Calculated properties

orthorhombic Ag4In9Y11 (Cmmm, orthorhombic)
functional: DFT-r2SCAN
unit cell volume: 1215 Å³
number of formula units Z: 2